Computed values

| Crystal | Space group | Theory | Result |
|---|---|---|---|
| Cs2ZrAs2O6 | P-3m1 | DFT-r2SCAN | effective mass of holes in the a–b plane 2.5 m_e; hole effective mass along c 1.6 m_e |
| Rb4ZnSi2O7 | P-1 | DFT-r2SCAN | effective mass of holes in the [011] direction 3.8 m_e; hole mass 19° off the bc-plane normal 20 m_e |
| V4OF11 | P1 | r2SCAN+U | effective mass of holes in a direction inclined at 10° to [110] 6.7 m_e; effective mass of holes in a direction inclined at 10° to [1−10] 8.8 m_e; effective mass of holes at 7° to the ab-plane normal 14 m_e |
| Li2CdSnBr6 | R3 | r2SCAN+rVV10 | effective mass of holes in the a–b plane 2.3 m_e; hole effective mass along c 4.1 m_e |
| FrMnVF6 | Imma | r2SCAN+U | hole effective mass along c 5.0 m_e; hole effective mass along [100] 9.5 m_e; mh* along b 9.7 m_e |
| SrPtCl6 | R-3m | r2SCAN+rVV10 | effective mass of holes in the a–b plane 2.6 m_e; hole effective mass along c 9.4 m_e |
| C6H4F8N2P4 | P-1 | r2SCAN+rVV10 | effective mass of holes in a direction inclined at 3° to [1−10] 2.5 m_e; effective mass of holes in a direction inclined at 9° to [11−1] 23 m_e |
| Fe3O4 | Imma | r2SCAN+U | hole effective mass along c 1.5 m_e; mh* along b 4.3 m_e; hole effective mass along [100] 7.7 m_e |